## amorphous Y2O3, Sn on Y's site, mean over sites
HSE results
remark: this method failed its lab check; a learned potential made the glass
(0/+) CTL above the VBM: 3.67 eV
(0/+) CTL below the CBM: 1.49 eV
(-/0) CTL above the VBM: 2.60 eV
(-/0) CTL below the CBM: 2.56 eV
(-/+) CTL above the VBM: 3.13 eV
(-/+) CTL below the CBM: 2.02 eV

## Cs2MnNp2S6 in C2/m
r²SCAN+rVV10 shifted to the HSE06 gap results
computed onset–gap separation (E_onset − E_gap): 0.02 eV
direct absorption onset at α = 10 μm⁻¹: 2.36 eV
α_direct at λ = 589 nm: 0.00 per μm
maximum theoretical PV efficiency for a 0.5-micrometer-thick absorber (direct absorption only): 17.8 %

## Cd3S2Se in Pmn21
GGA-PBEsol results
minimum optical phonon frequency ω_min at the Γ point (imaginary modes negative): 31.72 cm-1
κl,avg (300 K): 7.235 W/(m·K)
Tr(κL)/3 at room temperature with zero isotopic mass variance: 7.402 W/(m·K)

## WAlGe in F222
r²SCAN results
optical absorption per unit volume of a small spherical particle in water between 400 and 700 nm: 9.3 μm²/μm³
optical absorption per unit volume of a small spherical particle in water between 700 and 1350 nm: 2.4 μm²/μm³

## In0.25Ga0.75As0.3125Sb0.6875/GaSb on GaSb(110)
HSE06 + spin-orbit coupling results
conduction band offset of the second layer with respect to the first layer: 0.427 eV
valence band offset of the first layer with respect to the second layer: -0.110 eV
computed band gap Eg of the first layer: 0.276 eV
computed band gap Eg of the second layer: 0.593 eV

## amorphous HfO2-Al2O3-SiO2-BaO (molar ratio 76.1:8.7:8.7:6.5)
r²SCAN+rVV10 results
remark: a learned potential made the glass
mass per unit volume: 7.867 g/cm^3
Young's modulus of elasticity: 133.382 GPa
mean cationic coordination number ⟨CN⟩: 6.085
mean bond length: 2.112 Å
E_form: -3.581 eV atom⁻¹

## TiNb6In2 in C2/m
r²SCAN results
shortest Nb–Nb distance: 2.64 Å
NN Ti–Nb separation: 2.90 Å
NN Nb–In separation: 2.92 Å

## ScFeAl in Amm2
r²SCAN results
shear elastic modulus: 70 GPa
Young's modulus of elasticity: 170 GPa

## GeAs$_2$O$_4$ in No. 14, Er-for-Ge substitution
r²SCAN with HSE06 band edges results
unpaired electron count excluding 4f shells at charge +1: 0.00
unpaired electron count excluding 4f shells at charge 0: 1
unpaired electron count excluding 4f shells at charge -1: 0.00

## TlNiCo3O8 in C2/m
HSE results
computed E_gap: 1.26 eV

## Y2TeSe2 in Immm, interstitial Y, in the growth that favours it most
r²SCAN+rVV10 with HSE06 band edges results
remark: further charges may be stable
formation energy in the +3 charge state with the Fermi level at the valence band maximum: -4.16 eV
formation energy in the +2 charge state with the Fermi level at the valence band maximum: -2.65 eV
formation energy in the +1 charge state with the Fermi level at the valence band maximum: -0.73 eV

## C8H6N3NaO2 in C2/c
r²SCAN+rVV10 results
electron mass 2° off the a-axis: 3.2 m0
electron effective mass along the b axis: 5.6 m0
electron effective mass at 2° from the normal to the ab plane: 11 m0

## β-gallium oxide in C2/m, complex formed by Hf incorporated on the Ga sublattice and S incorporated on the O sublattice (Hf_{Ga}–S_{O})
PBE0 results
remark: Hf_Ga–S_O(+5) may not be converged; the host may rearrange around Hf_Ga–S_O(+5)
(3+/5+) CTL above the VBM: 1.29 eV

## hexagonal CdS(11-20)/trigonal GeO2(10-11) stack
r²SCAN+rVV10 results
minimum interfacial distance: 1.72 Å

## RuPd3Pt12 in P4/mmm
r²SCAN results
E_form: -0.02 eV atom⁻¹

## SrAl2Ge2O8 in P-3
HSE results
E_form: -2.56 eV atom⁻¹

## C8H8Br2CoN2S2 in C2/c
r²SCAN+rVV10 results
convex hull distance ΔE_hull: 226 meV/atom
E_coh: 4.68 eV atom⁻¹
crystal density: 2.33 g/cm^3

## Y6Pt13Ga4 in Im-3m
r²SCAN results
Fermi-level density of states g(EF) in the presence of SOC: 0.27 per eV per atom

## beta-indium iodate
r²SCAN+rVV10 results
elastic constant C15: 12.8 GPa

## Sc3GaTe6 in Cmc21, antisite Te on the Ga sublattice (Te_{Ga}), at the defect's most favorable μ limit
r²SCAN+rVV10 with HSE06 band edges results
remark: further charges may be stable
formation energy in the +1 charge state with the Fermi level at the valence band maximum: 1.03 eV
formation energy in the 0 charge state with the Fermi level at the valence band maximum: 1.14 eV
formation energy in the -1 charge state with the Fermi level at the valence band maximum: 1.21 eV

## amorphous Hf0.53Zr0.47O1.63N0.24
r²SCAN+rVV10 results
remark: a learned potential made the glass; this method failed its lab check; its conductivities tend to be low
κAF at 100 K: 0.432 W/(m·K)
κAF at 150 K: 0.608 W/(m·K)
κAF at 200 K: 0.739 W/(m·K)
κAF at 250 K: 0.833 W/(m·K)
κAF at 400 K: 0.983 W/(m·K)
κAF at 500 K: 1.03 W/(m·K)

## Na5PbO4 in Pmmn
r²SCAN results
mean Bader atomic volume of sodium: 9.5 Å3
mean Bader atomic volume of lead: 24.8 Å3
mean Bader atomic volume of oxygen: 22.1 Å3

## PdPtSe2O6 in P-1
PBEsol+DMFT results
largest lasting magnetic moment of any d shell in the paramagnetic regime: 0.000 μ_B
maximum instantaneous local moment of a d shell: 0.799 μ_B

## TiNBr on SnS2
HSE06 with r²SCAN's spin-orbit shift results
computed band gap Eg of the bottom layer: 2.46 eV
computed band gap Eg of the top layer: 1.60 eV